DFT results

## FeMn$_{4}$ (I4/m)
HISS results
remark: not the ground state; doubtful
conventional cell volume: 103.6 Å³
number of atoms in the cell: 10

## FePt$_{2}$Ni$_{2}$ (Imm2)
PET-OMat-S (machine-learned potential) results
unit-cell volume (Z = 2): 131.6 Å³
volume per atom: 13.16 Å³

## LaYAl$_{2}$O$_{6}$ (P4/mmm)
SevenNet-0 (machine-learned potential) results
conventional cell volume: 106.7 Å³
number of atoms in the cell: 10

## Fe3Co2 (I4/mmm)
MEAM (force field) results
cell volume (Z = 2): 115.0 Å³
volume per atom: 11.50 Å³

## Mg2Hg2Se3Te (P3m1)
r2SCAN meta-GGA results
conventional cell volume: 236.9 Å³
number of atoms in the cell: 8
volume per atom: 29.62 Å³

## CaCuFeGe2 (I-4m2)
PET-OMat-S (machine-learned potential) results
remark: not the ground state
unit cell volume (Z = 2): 175.3 Å³

## NiAl$_{2}$ (P$\bar{3}$m1)
MS2 results
conventional cell volume: 40.32 Å³
number of formula units Z: 1

## K2BiF5 (Cmcm)
r2SCAN meta-GGA results
unit cell volume (Z = 4): 569.0 Å³
volume per atom: 17.78 Å³

## Co$_{4}$Ni$_{3}$Pt$_{3}$Cu$_{2}$ (I4/mmm)
r2SCAN meta-GGA results
unit cell volume (Z = 2): 290.4 Å³

## BAlP2 (P3m1)
DFT (PBE) results
volume of the conventional unit cell: 64.50 Å³
number of formula units Z: 1
volume per atom: 16.13 Å³

## Ba$_{4}$BiSb (Cmmm)
DFT (PBE) results
cell volume V (Z = 4): 1092 Å³

## CrCoGe (P$\bar{6}$2m)
DFT (PBE) results
unit cell volume (Z = 3): 117.2 Å³
volume per atom: 13.02 Å³

## PaRhSn (F-43m)
r2SCAN meta-GGA results
cell volume: 282.7 Å³
number of formula units Z: 4

## CoGe (Pm-3m)
DFT (PBEsol) results
unit cell volume (Z = 1): 23.95 Å³

## HgBe$_{2}$O$_{3}$ (Cmmm)
r2SCAN meta-GGA results
cell volume V (Z = 4): 262.6 Å³
volume per atom: 10.94 Å³

## CaZnSn (P63mc)
PET-MAD-S 1.6 (machine-learned potential) results
volume of the unit cell: 142.1 Å³
number of formula units Z: 2

## Ba$_{2}$SnTe$_{4}$ (P2$_{1}$/m)
r2SCAN+rVV10 results
unit-cell volume (14 atoms): 553.1 Å³

## Y$_{16}$Al$_{15}$VO$_{48}$ (P$\bar{1}$)
r2SCAN0 results
cell volume: 805.6 Å³
number of formula units Z: 1
volume per atom: 10.07 Å³

## AlB$_{5}$Sb$_{6}$ (Amm2)
PBE+D3(BJ) results
unit cell volume (Z = 2): 551.9 Å³
volume per atom: 23.00 Å³

## SmVB$_{4}$ (Pbam)
DFT (PBE) results
unit cell volume: 250.3 Å³
number of atoms in the cell: 24

## RbK4Cl5 (I4/m)
r2SCAN+rVV10 results
conventional cell volume: 5603 Å³
number of formula units Z: 16

## Ba$_{2}$ZrTiO$_{6}$ (Fm$\bar{3}$m)
r2SCAN meta-GGA results
conventional cell volume (40 atoms): 549.6 Å³
volume per atom: 13.74 Å³

## LiAgSc$_{2}$Se$_{4}$ (I$\bar{4}$)
MACE-MPA-0 (machine-learned potential) results
unit-cell volume: 445.0 Å³
number of atoms in the cell: 16
volume per atom: 27.81 Å³

## CsScThBTe$_{2}$ (P3m1)
r2SCAN meta-GGA results
volume of the unit cell: 185.3 Å³
number of atoms in the cell: 6

## CdIBr (Pmn21)
HSE06+D3 results
unit cell volume: 373.7 Å³
number of atoms in the cell: 12

## rock-salt BaS (Fm-3m)
r2SCAN meta-GGA results
volume of the unit cell: 264.8 Å³
number of formula units Z: 4

## Sc2TiRu3Si3 (Amm2)
mBEEF results
cell volume V: 266.2 Å³
number of formula units Z: 2

## K2ZnGe2O6 (C2221)
r2SCAN meta-GGA results
cell volume V (44 atoms): 676.7 Å³

## ZrV3Co2 (Fmm2)
DFT (PBEsol) results
unit cell volume: 323.6 Å³
number of atoms in the cell: 24
volume per atom: 13.49 Å³

## BiCr$_{2}$AsO$_{6}$ (R3)
r2SCAN+U results
volume of the conventional unit cell (hexagonal axes, Z = 3): 423.6 Å³

## Ti10O13 (C2/m)
DFT (PBEsol) results
unit cell volume: 449.0 Å³
number of atoms in the cell: 46

## Ag$_{2}$La$_{2}$Si$_{3}$O$_{10}$ (I4/mmm)
DFT (PBEsol) results
volume of the conventional unit cell (Z = 2): 372.0 Å³
volume per atom: 10.94 Å³